{"formula": "Pt3In", "sg": "No. 194", "case": "(0001) facet, 11.5 Å thick layer", "observed": "bulk Pt3In (Cu3Au type, Pm-3m): band gap = 0 eV (a metal, no gap)", "xc": "HSE", "calculated electronic band gap [eV]": 0.0}
{"formula": "Y2GeO5 (yttrium oxyorthogermanate)", "sg": "No. 14", "case": "for T = 300 K", "xc": "r²SCAN", "frequency at which the normalised accumulated lattice thermal conductivity reaches 50% [cm^-1]": 60, "frequency at which the normalised accumulated lattice thermal conductivity reaches 90% [cm^-1]": 164}
{"formula": "Tl2HgSnSe4", "sg": "I-42m", "xc": "HSE06 + spin-orbit coupling", "thermopower S (undoped, T = 600 K) [uV/K]": 21, "thermopower S (undoped, T = 900 K) [uV/K]": -56}
{"formula": "LiBaP", "sg": "P63/mmc", "case": "(11-20) surface, 11.2 Å film", "xc": "GGA-PBEsol", "VBM depth below vacuum [eV]": 3.0}
{"formula": "La3Ni7Ru2", "sg": "No. 166", "xc": "r²SCAN", "5d orbital population per La atom (occupied states)": 2.5, "centre of gravity of the occupied La 5d states with respect to the Fermi energy [eV]": -2.85, "4f orbital population per La atom (occupied states)": 0.3, "centre of gravity of the occupied La 4f states with respect to the Fermi energy [eV]": -1.85, "3d orbital population per Ni atom (occupied states)": 8.8, "centre of gravity of the occupied Ni 3d states with respect to the Fermi energy [eV]": -1.93}
{"formula": "VRuIrGa", "sg": "No. 216", "xc": "r²SCAN", "spectral reflectance R(λ) at 450 nm [%]": 53, "spectral reflectance R(λ) at 550 nm [%]": 57, "spectral reflectance R(λ) at 633 nm [%]": 56, "spectral reflectance R(λ) at 650 nm [%]": 56}
{"formula": "Cu2AsSe2S", "sg": "Cmc21", "xc": "r²SCAN", "centre of gravity of the occupied Se 4p states with respect to the Fermi energy [eV]": -3.50, "3p orbital population per S atom (occupied states)": 4.7, "centre of gravity of the occupied S 3p states with respect to the Fermi energy [eV]": -3.51}
{"formula": "Ag2Sc2PuS6", "sg": "No. 12", "xc": "r²SCAN", "calculated electronic band gap [eV]": 0.7}